Calculated properties

HfTaN2 in R-3m by r²SCAN → width of the clear window above the lowest plasmon 0.00 eV, width of the hyperbolic range of photon energy 0.00 eV, chroma C* 3, lightness L* 94, redness a* 1, yellowness b* 3
orthorhombic Sc<sub>3</sub>PS<sub>2</sub> in #71 by r²SCAN → width of the clear window above the lowest plasmon 0.00 eV, width of the hyperbolic range of photon energy 0.00 eV, chroma C* 17, lightness L* 46, redness a* 11, yellowness b* -13